{"compound": "Si3GeO8", "space_group": "No. 1", "method": "rigid-ion Morse (force field)", "unit cell volume [Å³]": 226.6, "number of formula units Z": 1}